DFT results

formula, symmetry, system, theory, remark, result
ZrIr3, P63/mmc, -, r2SCAN, -, ρλ along the worst axis 10.4 ×10⁻¹⁶ Ω m²
film of I-42d SiO2(110) on Pnma BaSi2O5(100), -, -, r2SCAN+rVV10, -, shortest interatomic distance across the interface 1.65 angstrom
Mg6GaSn5, P2/m, -, r2SCAN, -, calculated band gap with SOC 0.00 eV
Si7Ge, Cm, -, BLYP, -, atomic volume 22.1 A^3/atom
Y2SiS, I4_1/amd, -, LDA, -, mean density of states in a window of roughly ±0.4 eV centred on E_F 0.288 states/eV per atom
Nb2Ru3Si2, R3m, -, GW (G₀W₀@HSE06), -, calculated direct band gap 0.90 eV; Z_VBM 0.78; Z_CBM 0.78; calculated band gap with SOC 0.38 eV; calculated direct band gap with SOC 0.90 eV
Y2Sc3, R-3m, -, r2SCAN, -, interband contribution to ε_2 at 3 eV 10; interband contribution to ε_2 at 5 eV 2.8
Cs2CaPuO6, Fm-3m, -, r2SCAN, -, 5p-projected electron count per Cs site in the occupied bands 5.9; DOS-weighted average of E − E_VBM over occupied Cs 5p states -5.97 eV; 6d-projected electron count per Pu site in the occupied bands 1.7; DOS-weighted average of E − E_VBM over occupied Pu 6d states -3.11 eV; 5f-projected electron count per Pu site in the occupied bands 4.7; DOS-weighted average of E − E_VBM over occupied Pu 5f states -2.08 eV
Ca2Pd3O8, R-3m, T = 300 K, r2SCAN, -, a-axis lattice thermal conductivity 31 W/(m·K); lattice thermal conductivity along [010] 31 W/(m·K); κ_lat (c axis) 18 W/(m·K)
TiPdGe, Pnma, -, r2SCAN with spin–orbit coupling, "The undoped crystal's own electrons and holes change the coefficient by 10 μV/K or more up to 10²⁰ per cm³ at 300 K, up to 10²¹ at 600 K and up to 10²¹ at 900 K, and the second set's often at heavier doping and lower temperature too. Those values hang on the overlap, and on giving electrons and holes the same relaxation time. HSE06 gives these bands no gap", ratio of c-axis electrical conductivity to relaxation time at 300 K without doping 12 ×10¹⁸ per Ω m s; ratio of c-axis electrical conductivity to relaxation time at 600 K without doping 20 ×10¹⁸ per Ω m s; ratio of c-axis electrical conductivity to relaxation time at 900 K without doping 28 ×10¹⁸ per Ω m s
SrMg2UN4, I4/mmm, -, r2SCAN, -, ρ 6.56 g cm⁻³; cohesive energy per atom 4.87 eV/atom
Hf2Fe2CoRhAl2, P-4m2, -, r2SCAN, -, elastic tensor component C11 364 GPa; elastic tensor component C12 112 GPa; elastic tensor component C13 112 GPa; elastic tensor component C33 366 GPa; elastic tensor component C44 125 GPa; elastic tensor component C66 127 GPa
HgGaSbTe, R3m, temperature: 300, Boltzmann equation in the hybrid HSE06, -, direction-averaged lattice thermal conductivity κ_lat at 300 K from the HSE06 phonon BTE 2.70 W/(m·K); smallest principal value of the HSE06 BTE lattice thermal conductivity tensor at 300 K 1.95 W/(m·K); max-to-min anisotropy ratio of the phonon thermal conductivity at 300 K from HSE06 BTE calculations 1.58; mean ratio of phonon linewidth to phonon frequency at 300 K from the Boltzmann equation with HSE06 force constants 3.03 %
C6Cl4S4, P2_1/c, +1.2% strain applied along the [001] axis, DD-r2SCANH, -, calculated electronic band gap 3.21 eV
PdCr6S8, R-3, -, r2SCAN, -, largest local spin moment inside an integration sphere 2.58 μB
CaCd7Te8, F-43m, -, r2SCAN+rVV10, -, highest AO figure of merit for longitudinal acoustic waves 14.58 10⁻¹⁵ s³/kg; maximum Brillouin figure of merit n⁷p²/(ρv) 0.2 10⁻⁹ m² s/kg; pressure coefficient of the mean refractive index -5.75 10⁻³ per GPa; highest photoelastic stress coefficient 58.63 per TPa
"film of P6_3/mmc Ta2GaC(0001) on P6_3mc AlN(11-20), coincidence cell 3", -, -, r2SCAN+rVV10, -, shortest interatomic distance across the interface 2.22 angstrom; interfacial dipole energy 1.80 eV
Cd4TeSe3, Pmm2, interstitial Se, r2SCAN+rVV10 with HSE06 band edges, further charges may be stable, (2+/0) defect level above the top of the valence band 0.31 eV; (2+/0) defect level below the bottom of the conduction band 0.98 eV
Ga2CrS4, P-1, -, r2SCAN+rVV10, -, layer thickness between outermost atomic planes 9.04 angstrom; monolayer strain on release from the crystal 0.0 %; stacking period per layer in the parent crystal 12.19 angstrom; minimum interatomic separation between neighbouring layers 3.79 angstrom
Fr2CoSe2, Ibam, -, r2SCAN+rVV10, -, total magnetic moment per atom 0.00 μ_B/atom
ZnZrNb2O8, P2, -, r2SCAN+rVV10, -, shear elastic modulus 54 GPa; Young modulus 146 GPa
KGdTe4, P4/nbm, -, r2SCAN+rVV10, -, formation energy relative to the convex hull 0.0 meV per atom; cohesive energy per atom 3.64 eV/atom; ρ 5.79 g cm⁻³; ΔE_f with SOC -1.093 eV/atom
TiTaVO6, P4_2nm, -, r2SCAN+U, -, highest phonon frequency ω_max 843 1/cm; mean vibrational frequency 372 1/cm; Θ_D from the first moment of the phonon DOS 715 K; largest gap in the phonon spectrum 32 1/cm; zero-point energy 69.3 meV per atom; c_v at 298 K 0.450 J/(g K)
V5Mo2, C2/m, -, r2SCAN, -, 400–700 nm absorption cross section per volume of a sphere in water in the small-particle limit 10 μm²/μm³; 700–1350 nm absorption cross section per volume of a sphere in water in the small-particle limit 4.1 μm²/μm³
C14H12Ag2N8S2, Aea2, -, r2SCAN+rVV10 shifted to the HSE06 gap, -, n_a(589 nm) 2.38; index of refraction for b-polarized light (589 nm) 1.94; n_c(589 nm) 1.69
PbMnF6, R-3m, -, PBEsol, -, total magnetic moment per atom 0.38 μ_B/atom
ZrSnO4, I-4m2, holes, r2SCAN with spin–orbit coupling, -, thermopower at 600 K for a doping level of 1e+18 cm⁻³ 855 μV/K; thermopower at 600 K for a doping level of 1e+19 cm⁻³ 656 μV/K; thermopower at 600 K for a doping level of 1e+20 cm⁻³ 459 μV/K; thermopower at 600 K for a doping level of 1e+21 cm⁻³ 272 μV/K
PbTiO4, I4_1md, -, r2SCAN, has imaginary modes; without LO-TO splitting, ω_max(Γ) 726 1/cm
Zr3MoRh2, P4/mmm, "neutral Rh-site vacancy, 24 atoms/cell", SCAN, -, mean density of states in a window of roughly ±0.4 eV centred on E_F 0.744 states/eV per atom
CsK2PuO5, Immm, -, r2SCAN+U, -, magnitude of the spin contribution to the plutonium magnetic moment in the presence of SOC 1.07 μB
LuPtGa, Pnma, -, r2SCAN, -, plasma energy 4.51 eV; root mean square (RMS) electron velocity on the Fermi surface 5.70 ×10⁵ m/s; ρλ 14.5 ×10⁻¹⁶ Ω m²; smallest intraband plasma frequency 3.72 eV; largest principal value of ω_p 5.07 eV; ρλ product along the best axis 11.2 ×10⁻¹⁶ Ω m²
Hf3Ti3Sn, P6_3/m, -, r2SCAN, -, Fermi-level density of states 0.79 per eV per atom